With HSE06+BSE, we obtain for HfO2 in P42/nmc (+3.6% shear strain between [001] and [110]) a binding energy E_b of the lowest-energy direct exciton of 0.408 eV and a refractive index at 589 nm including excitonic effects of 2.247. When unstrained HfO2 (phase not stated) is measured, the refractive index is 1.95 (infrared).
With G0W0+BSE, we obtain for AgNCO in R3m a binding energy E_b of the lowest-energy direct exciton of 0.725 eV and a refractive index at 589 nm including excitonic effects of 1.825.
Calculations on LiIO3 in P63 (+1.6% biaxial strain in the (0001) plane) with HSE06+BSE yield a binding energy E_b of the lowest-energy direct exciton of 1.260 eV, a lowest dipole-allowed exciton energy of 4.144 eV and a refractive index at 589 nm including excitonic effects of 2.049. Experiment gives unstrained LiIO3 (hexagonal, P63) a refractive index of 1.883 (at 633 nm).
Calculations on SiO2 in P6_322 (uniaxial strain ∥ [0001]: -2.4%, transverse dimensions constant) with HSE06+BSE yield a binding energy E_b of the lowest-energy direct exciton of 1.301 eV and a refractive index at 589 nm including excitonic effects of 1.507. As measured, unstrained SiO2 (amorphous) has a refractive index of 1.46 (infrared). As measured, unstrained SiO2 (α-quartz, P3121) has an exciton binding energy of 0.6 eV (single crystal, approximate, absorption edge minus first exciton peak).
With HSE06+BSE, we obtain for La3LuO6 in P3m1 (+3.6% uniaxial strain along [0001]) (remark: doubtful) a binding energy E_b of the lowest-energy direct exciton of 0.569 eV and a refractive index at 589 nm including excitonic effects of 2.161.
With HSE06+BSE, we obtain for a sheet of TiCl2 in Fmm2 (2 layers) a binding energy E_b of the lowest-energy direct exciton of 0.546 eV and a lowest dipole-allowed exciton energy of 1.192 eV.
With HSE06+BSE, we obtain for AlBN2 in Cm (ε_biax = +1% in the (100) plane) a binding energy E_b of the lowest-energy direct exciton of 0.365 eV, a lowest dipole-allowed exciton energy of 4.288 eV and a refractive index at 589 nm including excitonic effects of 2.338.
Calculations on Al2ZrO5 in Cmcm with HSE06+BSE yield a binding energy E_b of the lowest-energy direct exciton of 1.121 eV, a lowest dipole-allowed exciton energy of 5.567 eV and a refractive index at 589 nm including excitonic effects of 1.946.
Calculations on Na2MgBr2Cl2 in I4/mmm with HSE06+BSE yield a binding energy E_b of the lowest-energy direct exciton of 0.636 eV, a lowest dipole-allowed exciton energy of 4.541 eV and a refractive index at 589 nm including excitonic effects of 1.852.
With G0W0+BSE, we obtain for S in P3_221 (ε_biax = +3% in the (11-20) plane) a binding energy E_b of the lowest-energy direct exciton of 0.856 eV, a lowest dipole-allowed exciton energy of 3.467 eV and a refractive index at 589 nm including excitonic effects of 2.386. Experimentally, unstrained S (Fddd) has a refractive index of 2.038 (native sulphur).
Calculations on KB2BiO6 in R-3 with HSE06+BSE yield a binding energy E_b of the lowest-energy direct exciton of 1.466 eV and a lowest dipole-allowed exciton energy of 2.705 eV.
Calculations on InMoO4F in C2/m with HSE06+BSE yield a binding energy E_b of the lowest-energy direct exciton of 2.220 eV, a lowest dipole-allowed exciton energy of 3.835 eV and a refractive index at 589 nm including excitonic effects of 1.823.
Calculations on CaMgTi4O10 in Amm2 (uniaxial strain ε = +1% along [001]) with HSE06+BSE yield a binding energy E_b of the lowest-energy direct exciton of 1.353 eV, a lowest dipole-allowed exciton energy of 3.993 eV and a refractive index at 589 nm including excitonic effects of 1.976.
Calculations on LiCN in Pnma ([001], [010] shear strain component = +3.6%) with HSE06+BSE yield a binding energy E_b of the lowest-energy direct exciton of 3.434 eV, a lowest dipole-allowed exciton energy of 3.965 eV and a refractive index at 589 nm including excitonic effects of 1.516.
Calculations on Ba6MoW3O18 in R3 with HSE06+BSE yield a binding energy E_b of the lowest-energy direct exciton of 1.647 eV and a refractive index at 589 nm including excitonic effects of 2.087.
With HSE06+BSE, we obtain for YScO4 in Cm (at 3 GPa) a binding energy E_b of the lowest-energy direct exciton of 1.051 eV, a lowest dipole-allowed exciton energy of 4.492 eV and a refractive index at 589 nm including excitonic effects of 2.120.
With HSE06+BSE, we obtain for Cs2SiF6 in Fm-3m (on the lattice of Cs2RuF6) a binding energy E_b of the lowest-energy direct exciton of 1.708 eV and a refractive index at 589 nm including excitonic effects of 1.469. Measurements on unstrained Cs2SiF6 (Fm-3m) find a refractive index of 1.3847 (at 589 nm).
With HSE06+BSE, we obtain for t-LaVO4 (remark: doubtful) a binding energy E_b of the lowest-energy direct exciton of 1.053 eV, a lowest dipole-allowed exciton energy of 4.081 eV and a refractive index at 589 nm including excitonic effects of 2.103.
With HSE06+BSE, we obtain for C3H12GaN in R3m (at p = 2 GPa) a binding energy E_b of the lowest-energy direct exciton of 1.695 eV, a lowest dipole-allowed exciton energy of 5.324 eV and a refractive index at 589 nm including excitonic effects of 1.761.
Calculations on Ca3SrNb2O9 in P-3m1 with HSE06+BSE yield a binding energy E_b of the lowest-energy direct exciton of 0.877 eV and a refractive index at 589 nm including excitonic effects of 2.031.
Calculations on FrBe2BO3F2 in R32 (ε_biax = +1% in the (0001) plane) with HSE06+BSE yield a binding energy E_b of the lowest-energy direct exciton of 0.957 eV and a refractive index at 589 nm including excitonic effects of 1.592.
Calculations on C4H4O2 in P2_1 (at p = 1 GPa) with HSE06+BSE yield a binding energy E_b of the lowest-energy direct exciton of 2.567 eV and a lowest dipole-allowed exciton energy of 3.791 eV.
Calculations on LaBiV2O8 in I-4m2 with HSE06+BSE (remark: doubtful) yield a binding energy E_b of the lowest-energy direct exciton of 1.337 eV, a lowest dipole-allowed exciton energy of 3.663 eV and a refractive index at 589 nm including excitonic effects of 2.257.
Calculations on CuCrO2 in P6_3/mmc (↑↓↑↓ spin order) with HSE06+BSE yield a binding energy E_b of the lowest-energy direct exciton of 1.217 eV.